Simulation summary

Within DFT-LDA, ZrSSe (P2_1/m) is found to have a lowest zone-center optical phonon frequency (negative if imaginary) of 71.04 cm⁻¹. A complex of a vacancy on the O sublattice and substitutional N on the O site (V_O–N_O) in rhombohedral AlLaO3 was studied in r2SCAN meta-GGA, where its lowest calculated energy vs. the NN pair (charge +1, separation 5.37 Å) equals 0.29 eV. La3Ge5 (P-62m) was studied in r2SCAN meta-GGA, where its average volume per atom equals 25 Å^3/atom. Within r2SCAN and r2SCAN+rVV10, SnSeS (C2/m) is found to have a high-frequency dielectric constant ε_∞ of 7.26, an ionic part of the relative permittivity of 6.56, an index of refraction (n) of 2.70, a birefringence of 0.591, a sub-bandgap reflectance of 0.210 and an optical polarizability of 12.1 Å³ per formula unit. CaMo2O4 (Pmmn) was studied in r2SCAN+U, where its O a-axis RMS displacement at 298 K equals 0.081 Å, its rms displacement of O along the b axis at 298 K equals 0.078 Å and its root-mean-square displacement of oxygen along the c axis at 298 K equals 0.077 Å. Within r2SCAN meta-GGA, Cs2VSbO6 (Pnma) is found to have an average volume per atom of 19 Å^3/atom. Sn4AgCu3Sr2 (P-4m2) was studied in r2SCAN meta-GGA, where its imaginary dielectric function ε_2 (interband only) at 0.5 eV equals 51, its imaginary dielectric function ε_2 (interband only) at 0.75 eV equals 31, its imaginary dielectric function ε_2 (interband only) at 1 eV equals 18, its imaginary dielectric function ε_2 (interband only) at 1.25 eV equals 24, its imaginary dielectric function ε_2 (interband only) at 1.5 eV equals 15 and its imaginary dielectric function ε_2 (interband only) at 2 eV equals 7.3. Within r2SCAN with HSE06 band edges, LaNi3 on α-Ga2O3(0001) (remark: this method failed its lab check) is found to have an n-type Schottky barrier of 0.39 eV and a p-type Schottky barrier of 4.23 eV. Within r2SCAN meta-GGA, Hf3CP (Cmcm) is found to have an imaginary dielectric function ε_2 (interband only) at 3 eV of 13 and an imaginary dielectric function ε_2 (interband only) at 5 eV of 8.8. Substitutional Sn on the Al site (Sn_Al) (10-fold site) in AlLa (Cmcm) (substituted fraction x = 1/16) was studied in PET-OMat-S (machine-learned potential), where its energy of substitution equals -0.5 eV. Electrons in α-TeO2 (P41212) was studied in r2SCAN with spin–orbit coupling, where its largest ratio of power factor to scattering time at room temperature equals 17 ×10¹⁰ W/(m K² s), its largest ratio of power factor to scattering time at 600 K equals 38 ×10¹⁰ W/(m K² s) and its largest ratio of power factor to scattering time at 900 K equals 52 ×10¹⁰ W/(m K² s). La5SnSb4 (I4/m) was studied in r2SCAN+rVV10, where its imaginary dielectric function ε_2 (interband only) at 0.5 eV equals 14, its imaginary dielectric function ε_2 (interband only) at 0.75 eV equals 16, its imaginary dielectric function ε_2 (interband only) at 1 eV equals 13, its imaginary dielectric function ε_2 (interband only) at 1.25 eV equals 11, its imaginary dielectric function ε_2 (interband only) at 1.5 eV equals 9.1 and its imaginary dielectric function ε_2 (interband only) at 2 eV equals 8.4. Within GGA-PBEsol, NbAuZn (Cmcm) (remark: doubtful) is found to have a unit cell dimension b of 8.741 Å. Within r2SCAN with spin–orbit coupling, RbClF4 (C2/c) is found to have a spin-orbit-induced spin splitting in the valence band of 0.00 meV, a spin-splitting coefficient α_VB of 0.00 eV Å, a spin splitting Δ_CB of 0.00 meV and a conduction-band spin-splitting coefficient α of 0.00 eV Å. wurtzite CdO was studied in HSE06 hybrid DFT, where its calculated E_gap equals 1.1 eV. Experimentally, CdO (Fm-3m) has an optical gap of 2.5 eV. Within r2SCAN meta-GGA, Ni21Ce2B6 (Fm-3m) is found to have a real permittivity ε′ at 633 nm of -3.3 and an imaginary part of the dielectric constant at a wavelength of 633 nm of 20.